When Pd₃In₇ (Im-3m, cubic) is calculated with r2SCAN meta-GGA, the unit cell volume is 861.4 Å³, the number of atoms in the cell is 40 and the volume per atom is 21.54 Å³.
When Y3ScGeBiSe2 (Pm) is calculated with DFT (PBEsol), the unit cell volume is 196.1 Å³, the number of formula units Z is 1 and the volume per atom is 24.51 Å³.
We ran DFT (PBEsol) on Ca₃Pt₂In₃ (P-62m, hexagonal) and found that its unit cell volume is 190.2 Å³ and its number of atoms in the cell is 8.
When CaOsF6 (R-3m) is calculated with HSE06 hybrid DFT, the unit cell volume (hexagonal axes, Z = 3) is 307.8 Å³.
We ran HSE06 hybrid DFT on RbGaF₄ (P4/mmm, tetragonal) (remark: doubtful: two programs disagree under PBEsol) and found that its unit cell volume is 94.88 Å³, its number of atoms in the cell is 6 and its volume per atom is 15.81 Å³.
We ran r2SCAN+U on Li₃NiF₅ (Cm, monoclinic) and found that its unit cell volume is 170.5 Å³ and its number of atoms in the cell is 18.
We ran DFT (PBEsol) on V4CrIr5 (P4/mmm) and found that its unit cell volume (Z = 1) is 133.1 Å³.
When LiMgInO₃ (Imm2, orthorhombic) is calculated with r2SCAN meta-GGA, the unit cell volume is 122.7 Å³ and the number of atoms in the cell is 12.
We ran MACE-MPA-0 (machine-learned potential) on AlBiSc₂O₆ (R32, rhombohedral) and found that its unit cell volume (hexagonal axes, 30 atoms) is 380.3 Å³ and its volume per atom is 12.68 Å³.
We ran r2SCAN+rVV10 on Cd4SeS3 (Pmn21) and found that its unit cell volume is 413.4 Å³ and its number of formula units Z is 2.
When LiCaAsO₄ (I-4, tetragonal) is calculated with r2SCAN meta-GGA, the unit cell volume is 171.2 Å³ and the number of formula units Z is 2.
When LiTaF6 (R-3) is calculated with r2SCAN meta-GGA, the unit cell volume (hexagonal axes, 24 atoms) is 319.7 Å³.
When InGa₂AlP₄ (Cm, monoclinic) is calculated with GFN1-xTB (tight binding), the unit cell volume is 366.1 Å³ and the number of formula units Z is 2.
We ran DFT (PBEsol) on K₂SnBrI₃ (I4mm, tetragonal) and found that its unit cell volume is 642.7 Å³ and its number of atoms in the cell is 14.
We ran DFT (PBE) on EuAu₂Al₂ (I4/mmm, tetragonal) and found that its unit cell volume (10 atoms) is 211.8 Å³.
We ran MACE-MPA-0+D3(BJ) (machine-learned potential) on orthorhombic inverse perovskite Sr₃SiO and found that its unit cell volume is 495.5 Å³ and its number of atoms in the cell is 20.
When RbOH (Pnma, orthorhombic) is calculated with r2SCAN meta-GGA, the unit cell volume is 201.1 Å³ and the number of atoms in the cell is 12.
When ScCr2N3 (P-3m1) is calculated with r2SCAN+rVV10, the unit cell volume is 57.30 Å³ and the number of formula units Z is 1.
We ran HSE06 hybrid DFT on BaAg₂Si (R3m, rhombohedral) and found that its unit cell volume (hexagonal axes, 12 atoms) is 316.2 Å³ and its volume per atom is 26.35 Å³.
When Zr2Rh4AlAs (R-3m) is calculated with DFT (PBEsol), the unit cell volume (hexagonal axes, Z = 3) is 373.4 Å³.
When ZrNi4P2 (P42/mnm) is calculated with MACE-MPA-0 (machine-learned potential), the unit cell volume is 174.0 Å³ and the number of atoms in the cell is 14.
When Li₂Cd₂PSb (R3m, rhombohedral) is calculated with r2SCAN meta-GGA, the unit cell volume (hexagonal axes, 18 atoms) is 392.8 Å³.
When K3Y3PuSe8 (R-3m) is calculated with r2SCAN+rVV10, the unit cell volume (hexagonal axes, 45 atoms) is 1370 Å³ and the volume per atom is 30.44 Å³.
When LaIr₂As₂ (P4/nmm, tetragonal) is calculated with PET-OMAD-S (machine-learned potential), the unit cell volume is 184.4 Å³, the number of formula units Z is 2 and the volume per atom is 18.44 Å³.
When NbW₂C₂N (P3m1, trigonal) is calculated with PET-OMat-S (machine-learned potential), the unit cell volume (Z = 1) is 64.79 Å³.
We ran SevenNet-0 (machine-learned potential) on Sr₄Al₅Sn (Amm2, orthorhombic) and found that its unit cell volume is 620.9 Å³, its number of formula units Z is 2 and its volume per atom is 31.05 Å³.
We ran r2SCAN meta-GGA on TaNi₂ (P6/mmm, hexagonal) and found that its unit cell volume is 38.49 Å³ and its number of formula units Z is 1.
We ran HSE06+D3 on LiCd₂InTe₄ (I-4, tetragonal) and found that its unit cell volume (16 atoms) is 511.5 Å³ and its volume per atom is 31.97 Å³.
When Pb₂ScTaO₆ (P4/mmm, tetragonal) is calculated with MACE-MPA-0 (machine-learned potential), the unit cell volume is 138.5 Å³ and the number of formula units Z is 1.
We ran PET-OMAD-S (machine-learned potential) on Ti₂AlSi₃ (Amm2, orthorhombic) and found that its unit cell volume is 171.2 Å³ and its number of formula units Z is 2.
When In₆S₇ (P2₁/m, monoclinic) is calculated with revTPSS, the unit cell volume is 597.5 Å³ and the number of atoms in the cell is 26.
We ran r2SCAN+rVV10 on Cd₄TeSe₃ (Pmm2, orthorhombic) and found that its unit cell volume (8 atoms) is 238.7 Å³ and its volume per atom is 29.84 Å³.